With r²SCAN+rVV10, we obtain for C10H18N2O6Zn2 [P21/c] a number of 2p electrons per carbon atom in filled states of 2.7, an occupied C 2p band centre relative to the VBM of -5.04 eV, a number of 2p electrons per oxygen atom in filled states of 4.9 and an occupied O 2p band centre relative to the VBM of -2.93 eV. Calculations on Cl4LiMnTl [P21/m] with HSE06 yield a calculated smallest direct band-gap energy E_g,dir of 5.09 eV and a calculated E_g^SOC of 4.71 eV. With r²SCAN, we obtain for AlFe5Zn2 [I4/mmm] a magnetization of 1.48 T and a spin polarisation at the Fermi level of -50 %. With r²SCAN, we obtain for H6Rb2Sn [P-3m1] a mean atomic volume of 16.0 Å3/atom. Calculations on Pb2AuI7 [P-1] with HSE06 + spin-orbit coupling yield a σ/τ (undoped, 600 K) of 7e-05 ×10¹⁸ per Ω m s and a σ/τ (undoped, 900 K) of 0.0070 ×10¹⁸ per Ω m s. Calculations on V(PO4)(OH) [C2/c] with r²SCAN+U yield a calculated energy gap of 1.24 eV. With HSE06 + spin-orbit coupling, we obtain for negative charge carriers (e⁻) in HgMg2Te3 [Cc] a maximum power factor divided by relaxation time at 300 K with a Seebeck coefficient magnitude of at least 100 μV/K of 1.6 ×10¹⁰ W/(m K² s), a maximum power factor divided by relaxation time at 600 K with a Seebeck coefficient magnitude of at least 100 μV/K of 4.2 ×10¹⁰ W/(m K² s) and a maximum power factor divided by relaxation time at 900 K with a Seebeck coefficient magnitude of at least 100 μV/K of 16 ×10¹⁰ W/(m K² s). With r²SCAN+U, we obtain for F7Mn6O5 [C2] a ratio of bulk to shear moduli (K/G) of 3.09, a v_l of 6.34 km s⁻¹, a transverse sound velocity of 3.02 km s⁻¹, a mean sound speed of 3.39 km s⁻¹, a Debye temperature T_D of 449 K and a minimum lattice thermal conductivity of 1.4 W m⁻¹ K⁻¹. Calculations on cadmium hexafluorozirconate (CdZrF6) [Fm-3m] with AFQMC on the volume (with the RPA's size correction) yield a bulk modulus from auxiliary-field quantum Monte Carlo of 74.8 GPa, a volume from auxiliary-field quantum Monte Carlo of 18.79 Å3/atom and an AFQMC volume correction of -0.8 %. Calculations on Br6RhTl [C2/m] with r²SCAN+rVV10 yield an occupied Br 4p band centre relative to the VBM of -2.15 eV. Calculations on Sr3AlP3 [Cmce] with r²SCAN+rVV10 yield a density of states effective mass for electrons of 0.63 m0, a N_c at 300 K of 1.3e+19 cm^-3, an energy separation to the next conduction band of 0.37 eV, a hole effective mass m_p* of 1.5 m0, a density-of-states mass m_d* for holes of 1.8 m0 and a 300 K effective density of valence-band states N_V of 6.1e+19 cm^-3. With r²SCAN, we obtain for B2N3Ni2Zr3 [I4/mmm] a nickel electric field gradient (V_zz) of -1.32 ×10²¹ V/m², a quadrupole asymmetry parameter for nickel of 0.00, a Ni quadrupolar coupling magnitude of 5.16 MHz, a highest ν_NQR(Ni) of 2.58 MHz, a boron electric field gradient (V_zz) of -0.66 ×10²¹ V/m² and a quadrupole asymmetry parameter for boron of 0.00. With DD-RSH-CAM, we obtain for Mg on Lu's site in fergusonite LuNbO4 [C2/c] a (+3/+2) triple donor level above the valence band of 1.06 eV and a (+3/+2) triple donor level below the conduction band of 5.24 eV. With r²SCAN, we obtain for a nearest-neighbor S_{O}–Y_{Hf} pair in monoclinic hafnium oxide (remark: the host may rearrange around S_O–Y_Hf(+5); S_O–Y_Hf(+5) may not be converged; the host may rearrange around S_O(+6); S_O(+6) may not be converged; a level of S_O–Y_Hf may be missing) an association energy for (S_{O}–Y_{Hf}) (q = +5) from S_{O} (q = +6) + Y_{Hf} (q = -1) (positive = bound) of 1.70 eV. With r²SCAN, we obtain for Ba3CCl4O3 [Pnma] a mean atomic volume of 22.8 Å3/atom. With PBE+U, we obtain for Co3CuMn2O8 [R-3m] a heat of formation of -1.48 eV atom⁻¹. With r²SCAN, we obtain for Ge2Mn3Y [C2/m] a calculated energy gap of 0.00 eV. Calculations on quaternary Heusler CrFeCoGe [F-43m] (-1.6% biaxial strain in the (001) plane) with LDA yield a mean atomic volume of 10.8 Å3/atom. With r²SCAN, we obtain for As2C2CrTi3 [P3m1] a B_0 of 167 GPa. With r²SCAN+U, we obtain for Cu7V6O19 [P-1] a maximum local magnetic moment of 0.66 Bohr magnetons, a magnetization of 0.00 T and an energy gain of the FM state over the most stable alternative spin configuration of -4 meV per magnetic atom. With r²SCAN, we obtain for Ag2Ca5Cd [I4/mcm] a C11 of 47.1 GPa, a C12 of 23.5 GPa, a C13 of 23.7 GPa, a C33 of 39.2 GPa, a C44 of 17.3 GPa and a C66 of 18.2 GPa. With r²SCAN + spin-orbit coupling, we obtain for negative charge carriers (e⁻) in Ag5Cl2PS4 [Amm2] a Seebeck coefficient at 300 K and a carrier concentration of 1e+18 cm⁻³ of -323 μV K⁻¹, a Seebeck coefficient at 300 K and a carrier concentration of 1e+19 cm⁻³ of -144 μV K⁻¹ and a Seebeck coefficient at 300 K and a carrier concentration of 1e+20 cm⁻³ of -39 μV K⁻¹. Calculations on CuPt2Sc [P4/mmm] with PET-OMAD-S (machine-learned potential) yield a heat of formation of -0.90 eV atom⁻¹. With r²SCAN+U, we obtain for Fe4GeO8 [C2/m] a total magnetic moment per atom of 0.00 μB/atom.